DFT results

AlSiTe (R-3m) | r²SCAN+rVV10 (remark: without LO-TO splitting) | highest-frequency Γ mode without LO–TO splitting 487 cm⁻¹
CoCa3As4O14 (C2) | r²SCAN+U (remark: the magnetic order is undecided) | largest atom-resolved magnetic moment 2.65 Bohr magnetons | magnetization 0.12 T | magnetic energy difference ΔE = E_other − EFM (lowest-energy other order) 0.0 meV per magnetic atom
ScCuSrSe2S (Cmcm), substitutional neodymium on the strontium site | HSE (remark: further charges may be stable; 4f levels left out) | trap level Et − Ev (+1/0) 1.59 eV | trap depth Ec − Et (+1/0) 0.03 eV
TlSc3N2 (P63/mmc) | r²SCAN | formation energy -1.59 eV atom⁻¹
ZnCuLa (Pmma) | r²SCAN | La 5d electron count per atom (filled states) 2.6 | mean energy of the filled lanthanum 5d states measured from the Fermi level -2.06 eV | La 4f electron count per atom (filled states) 0.2 | mean energy of the filled lanthanum 4f states measured from the Fermi level -1.47 eV | Cu 3d electron count per atom (filled states) 9.7 | mean energy of the filled copper 3d states measured from the Fermi level -3.21 eV
La2Mn3Cu9P7 (P-6), (21-31) surface, ending in P over Mn2CuP3 | r²SCAN | work function Φ 4.09 eV
dysprosium chromate zircon(101) surface, terminated by Dy over O | r²SCAN | isotropic surface stress f (tensile positive) -0.6 N/m
NiPS (Pmn2_1) | HSE | size of the largest magnetic moment inside any nickel atomic sphere 1.02 Bohr magnetons
AgGaGe2O6 (C2/c) | r²SCAN | elastic stiffness C11 71.1 GPa | elastic stiffness C12 33.5 GPa | elastic stiffness C13 40.4 GPa | elastic stiffness C22 82.7 GPa | elastic stiffness C23 80.2 GPa | elastic stiffness C33 151 GPa
Ga2Co3Ge2 (Immm) | r²SCAN | magnetic Curie temperature 234 K | magnetic ordering temperature in the mean-field approximation 313 K | paramagnetic Curie temperature θp 313 K | total magnon bandwidth W_mag 403 meV
CuZrY2 (P4/mmm) | r²SCAN | absorption cross section per unit volume of a small sphere in water from 400 to 700 nm 20 μm²/μm³ | absorption cross section per unit volume of a small sphere in water from 700 to 1350 nm 5.0 μm²/μm³
C6H10N2O4 (Ibam), at 2 GPa | HSE06+D3 | calculated energy gap 2.34 eV
C11H12O4 (P-1) | r²SCAN+rVV10 | minimum C–H interatomic distance 1.08 Å | minimum C–O interatomic distance 1.23 Å | smallest carbon–carbon separation d_min 1.35 Å
NpSrBr6 (R-3) | r²SCAN+rVV10 | VB effective density of states at 300 K 2.6e+20 cm⁻³ | energy separation to the next valence band of the same spin 0.00 eV | E_VBM − E_VBM(opposite spin) 0.57 eV
CrGaMgO4 (P4_122) | r²SCAN+U | average electron effective mass 0.67 m_0
CsFe3Se2O6F6 (P-3m1), evaluated at temperature T = 300 K | r²SCAN+U | median heat-carrier MFP 5.6 nm | median group velocity vg of the heat carriers 2.3 km/s | median τph (heat carriers) 2.5 ps